Calculated properties

crystal, space group, case, functional, remark, result
anatase TiO2, I41/amd, vacancy of Ti next to interstitial H, r2SCAN meta-GGA, -, metastable double acceptor level (-2/-1) above Ev 1.21 eV; metastable triple acceptor level (-3/-2) above Ev 0.37 eV
IGZO, "P2/m, monoclinic", "silicon dopant on a gallium site neighboring the indium vacancy (Si_Ga–V_In), chemically ordered alloy", r2SCAN meta-GGA, Si_Ga–v_In(+1) can rearrange into a lower defect; the host may rearrange around Si_Ga–v_In(+1); Si_Ga–v_In(0) can rearrange into a lower defect; Si_Ga–v_In can rearrange into a lower defect, metastable donor level (0/+1) above Ev -0.16 eV
alpha-aluminum oxide, "R-3c, rhombohedral", gallium dopant on an aluminum site neighboring a zinc dopant on an aluminum site (Ga_Al–Zn_Al), r2SCAN meta-GGA, some electrons of Ga_Al–Zn_Al(-3) may be the host's own, metastable triple acceptor level (-3/-2) above Ev 6.79 eV
4H-SiC, P63mc, Ga on Si's site next to Si on C's site, r2SCAN meta-GGA, Ga_Si–Si_C(+5) can rearrange into a lower defect; Ga_Si–Si_C(+5) may not be converged; Ga_Si–Si_C can rearrange into a lower defect, metastable transition level (+4/+5) above Ev 0.07 eV